SrCd2N2 [P-3m1, trigonal] / r2SCAN+rVV10 / volume of the conventional unit cell (Z = 1): 81.48 Å³
InGa5Bi6 [C2/m, monoclinic] / MACE-MPA-0 (machine-learned potential) / volume of the conventional unit cell (Z = 2): 646.7 Å³ / volume per atom: 26.95 Å³
Zn3O2(CO3) [C2, monoclinic] / r2SCAN+rVV10 / volume of the conventional unit cell (Z = 2): 230.2 Å³
CoNiSi [P63/mmc] / r2SCAN / volume of the conventional unit cell (6 atoms): 63.03 Å³
YIr5 [P6/mmm, hexagonal] / PBEsol / volume of the conventional unit cell (6 atoms): 101.9 Å³ / volume per atom: 16.98 Å³
CaPbOPo [P4/nmm, tetragonal] / PET-MAD-S 1.6 (machine-learned potential) / volume of the conventional unit cell (Z = 2): 212.5 Å³
niobium-tin [P63/mmc, hexagonal] / PBEsol / volume of the conventional unit cell (Z = 2): 147.5 Å³
TiCu5 [Cmmm, orthorhombic] / PBEsol / volume of the conventional unit cell: 146.1 Å³ / number of formula units Z: 2
Ca2Ge2Bi [P4/mbm, tetragonal] / r2SCAN+rVV10 / volume of the conventional unit cell (10 atoms): 253.8 Å³
In2Ga4P3As3 [Cm, monoclinic] / r2SCAN / volume of the conventional unit cell: 556.3 Å³ / number of formula units Z: 2
SrAuAs [P63/mmc, hexagonal] / PBEsol / volume of the conventional unit cell (6 atoms): 144.3 Å³
Cs2MnS2 [Ibam, orthorhombic] / PBE / volume of the conventional unit cell (20 atoms): 681.4 Å³ / volume per atom: 34.07 Å³
ordered Zr0.5Hf0.5O2 [Pmc21, orthorhombic] / SevenNet-0 (machine-learned potential) / volume of the conventional unit cell: 258.3 Å³ / number of atoms in the cell: 12
Cs2Rb2KCuSb2 [R-3m] / r2SCAN+rVV10 / volume of the conventional unit cell (hexagonal axes, 24 atoms): 954.7 Å³ / volume per atom: 39.78 Å³
MgZrBi [P4/nmm] / optPBE-vdW / volume of the conventional unit cell: 149.1 Å³ / number of atoms in the cell: 6 / volume per atom: 24.85 Å³
Nb3Rh2Cu2Al [Pmm2, orthorhombic] / PBEsol / volume of the conventional unit cell: 118.3 Å³ / number of formula units Z: 1
Sc5Rh [C2/m, monoclinic] / r2SCAN / volume of the conventional unit cell: 265.7 Å³ / number of formula units Z: 2
Cs3BO3 [P63/mmc] / PBE / volume of the conventional unit cell (14 atoms): 353.5 Å³
ZrNbTe4 [C2/m] / r2SCAN / volume of the conventional unit cell (Z = 2): 363.0 Å³
Li6BeO4 [P-4m2] / r2SCAN / volume of the conventional unit cell (Z = 1): 84.04 Å³ / volume per atom: 7.640 Å³
TiTaAl6 [P4/mmm] / PBE / volume of the conventional unit cell: 127.5 Å³ / number of formula units Z: 1
praseodymium diphosphide [P21/c, monoclinic] / PBE / volume of the conventional unit cell: 265.4 Å³ / number of formula units Z: 4
ScPb2SbO6 [I4/mmm, tetragonal] / PBEsol / volume of the conventional unit cell (Z = 2): 265.0 Å³
Hf3Fe2Ir [P4/mmm, tetragonal] / r2SCAN / volume of the conventional unit cell (Z = 1): 97.26 Å³